Q: What does r²SCAN give for CsIn3 (space group I-4m2)?
A: The mean on site force constant (Cs) is 19 N/m and the mean on site force constant (In) is 72 N/m.

Task: estimate the LDA result for neutral magnesium on the rhodium site (Mg_{Rh}) in Mg4RhNi (space group P4/mmm) (simulation box of 24 atoms).
Answer: density of states within about 0.4 eV of the Fermi level 0.435 states/eV per atom

Q: What does r²SCAN give for CrPd5Pt2 (space group Pbam)?
A: The field gradient Vzz (Cr) is 0.93 ×10²¹ V/m², the quadrupole coupling size (Cr) is 3.36 MHz and the highest NQR line (Cr) is 1.80 MHz.

Task: estimate the r2SCAN+rVV10 result for NaGaTe2 (space group I4/mcm).
Answer: electrons per atom (filled shells, Ga 4s) 1.2, band centre from the valence band top (filled shells, Ga 4s) -6.64 eV, electrons per atom (filled shells, Ga 4p) 1.9, electrons per atom (filled shells, Te 5s) 1.7, band centre from the valence band top (filled shells, Te 5s) -10.57 eV and electrons per atom (filled shells, Te 5p) 4.5

Q: What does r²SCAN give for BiPaSi2O8 (space group I-4m2)?
A: The electron mass (along c) is 8.0 m_e.

Q: What does r2SCAN+rVV10 give for AuGaSe2 (space group Cc)?
A: The vibrational free energy (50 K) is 25 meV/atom, the vibrational free energy (100 K) is 18 meV/atom, the vibrational free energy (200 K) is -8 meV/atom, the vibrational free energy (298 K) is -45 meV/atom, the vibrational free energy (600 K) is -203 meV/atom and the vibrational free energy (1000 K) is -471 meV/atom.

Task: estimate the r2SCAN with spin–orbit coupling result for p-type conduction in K2Se2O7 (space group C2/c) (remark: The holes are so heavy that they may hop rather than move in bands, which the calculation assumes).
Answer: Seebeck coefficient at 300 K (doping 1e+18 per cm³) 779 μV/K, Seebeck coefficient at 300 K (doping 1e+19 per cm³) 580 μV/K, Seebeck coefficient at 300 K (doping 1e+20 per cm³) 382 μV/K and Seebeck coefficient at 300 K (doping 1e+21 per cm³) 185 μV/K

Task: estimate the r²SCAN result for Na3LiFe4O12 (space group R-3).
Answer: shear modulus 47 GPa and Young's modulus 122 GPa